Computed values

Within r²SCAN+rVV10, CaGa₄Se₇ (calcium gallium selenide) (Pmn2₁) is found to have a bulk modulus of elasticity of 23.7 GPa.
GeVTe₃ (P1̄) was studied in r²SCAN+rVV10, where its bulk modulus of elasticity equals 20.9 GPa.
Within r²SCAN+U, Mn3NbO8 (Cc) is found to have a bulk modulus of elasticity of 128 GPa.
BiTi₂TaO₈ (bismuth titanium tantalum oxide) (C2/m) was studied in r²SCAN, where its bulk modulus of elasticity equals 74.2 GPa.
TiNiRh₂ intermetallic (P4/mmm) was studied in r²SCAN, where its bulk modulus of elasticity equals 228 GPa.
Within r²SCAN, Zr11Os4 (Fm-3m) is found to have a bulk modulus of elasticity of 143 GPa.
Within r²SCAN, TaPd₅Al₂ intermetallic (I4/mmm) is found to have a bulk modulus of elasticity of 197 GPa.
black sodalite (Na₄Al₃Si₃O₁₂) was studied in r²SCAN, where its bulk modulus of elasticity equals 30.3 GPa.
Mg2Ni3Rh (R-3m) was studied in r²SCAN, where its bulk modulus of elasticity equals 142 GPa.
magnesium hafnate (Pnma) was studied in r²SCAN, where its bulk modulus of elasticity equals 180 GPa.
Within r²SCAN, LaAuZnP₂ (lanthanum gold zinc phosphide) (P3m1) is found to have a bulk modulus of elasticity of 81.2 GPa.
NiAgZn₂ intermetallic (P4/mmm) was studied in r²SCAN, where its bulk modulus of elasticity equals 126 GPa.